MgAg2Ga3 in Cmmm by r2SCAN meta-GGA -> unscreened Drude plasma energy 8.07 eV, minimum unscreened plasma energy over polarizations 7.68 eV, position of the lowest plasmon resonance 11.88 eV, plasmonic figure of merit −ε′/ε″ at 633 nm 2.1, solar absorptance at zero transmittance 15 %, luminous transmittance of a 10 nm thick film 20 %
InCr4GeC2 in P-6m2, #187 by r2SCAN meta-GGA -> unscreened Drude plasma energy 3.24 eV, minimum unscreened plasma energy over polarizations 1.57 eV, position of the lowest plasmon resonance 13.25 eV, solar absorptance at zero transmittance 47 %, luminous transmittance of a 10 nm thick film 21 %, bandwidth of hyperbolic dispersion 0.00 eV
Hf2NiPd3 in P4mm by r2SCAN meta-GGA -> unscreened Drude plasma energy 4.44 eV, minimum unscreened plasma energy over polarizations 3.35 eV, position of the lowest plasmon resonance 11.36 eV, solar absorptance at zero transmittance 50 %, luminous transmittance of a 10 nm thick film 38 %, bandwidth of hyperbolic dispersion 0.00 eV
La3P2Te in P-3m1 by r2SCAN+rVV10 -> unscreened Drude plasma energy 2.99 eV, minimum unscreened plasma energy over polarizations 1.66 eV, position of the lowest plasmon resonance 1.21 eV, onset of interband transitions 0.44 eV, transparency window width above the plasmon energy 0.59 eV, solar absorptance at zero transmittance 66 %
Sr2NiZn3Ga4 in P-4m2 by r2SCAN meta-GGA -> unscreened Drude plasma energy 5.36 eV, minimum unscreened plasma energy over polarizations 3.85 eV, position of the lowest plasmon resonance 12.43 eV, plasmonic figure of merit −ε′/ε″ at 633 nm 0.77, solar absorptance at zero transmittance 34 %, luminous transmittance of a 10 nm thick film 33 %
ZnCu8Ge2 in Immm, #71 by r2SCAN meta-GGA -> unscreened Drude plasma energy 6.55 eV, minimum unscreened plasma energy over polarizations 6.09 eV, position of the lowest plasmon resonance 14.89 eV, plasmonic figure of merit −ε′/ε″ at 633 nm 1.7, solar absorptance at zero transmittance 26 %, luminous transmittance of a 10 nm thick film 42 %
Nb2MoIr in P4/mmm by r2SCAN meta-GGA -> unscreened Drude plasma energy 5.09 eV, minimum unscreened plasma energy over polarizations 5.02 eV, position of the lowest plasmon resonance 11.78 eV, plasmonic figure of merit −ε′/ε″ at 633 nm 0.29, solar absorptance at zero transmittance 34 %, luminous transmittance of a 10 nm thick film 14 %
BePd2 in I4/mmm, #139 by r2SCAN meta-GGA -> unscreened Drude plasma energy 7.17 eV, minimum unscreened plasma energy over polarizations 6.62 eV, position of the lowest plasmon resonance 23.24 eV, plasmonic figure of merit −ε′/ε″ at 633 nm 0.47, solar absorptance at zero transmittance 32 %, luminous transmittance of a 10 nm thick film 29 %